Calculated properties

We ran DFT (PBEsol) on Pb3RuY3Ge2 [P-62m] and found that its average volume per atom is 23 Å^3/atom. When AgBaP [I4_1md] is calculated with r²SCAN+rVV10 shifted to the HSE06 gap, the theoretical offset of the absorption onset above the band gap is 0.16 eV, the optical absorption edge at 10 μm⁻¹ (direct transitions only) is 1.85 eV, the 589 nm absorption coefficient due to k-conserving transitions is 23 per μm and the ideal solar conversion efficiency of a 0.5 micron thick PV cell without phonon-assisted absorption is 23.8 %. We ran r2SCAN meta-GGA on Ruddlesden-Popper Ru3Sr4O10 [I4/mmm] and found that its saturation magnetization is 0.32 T and its spin polarization at the Fermi level is -87 %. When TiCsGeI6 [C2] is calculated with r²SCAN+U+rVV10, the saturation magnetization is 0.028 T. When CoYSr3O6 [R-3c] is calculated with r²SCAN+U, the one-dimensional r.m.s. amplitude of vibration of strontium atoms at 0 K is 0.038 Å, the one-dimensional r.m.s. amplitude of vibration of yttrium atoms at 0 K is 0.033 Å, the one-dimensional r.m.s. amplitude of vibration of cobalt atoms at 0 K is 0.034 Å and the one-dimensional r.m.s. amplitude of vibration of oxygen atoms at 0 K is 0.055 Å. When FrTl2F7 [Cmmm] is calculated with r2SCAN meta-GGA, the conduction-band effective mass is 0.41 m0. When holes in Heusler Ru2TiSn [Fm-3m] is calculated with HSE06 + SOC, the (PF/τ)_max (300 K) is 6.9 ×10¹⁰ W/(m K² s), the (PF/τ)_max (600 K) is 17 ×10¹⁰ W/(m K² s) and the (PF/τ)_max (900 K) is 29 ×10¹⁰ W/(m K² s). When Co3Ge4 [Pnma] is calculated with r2SCAN meta-GGA, the theoretical energy band gap is 0.0 eV.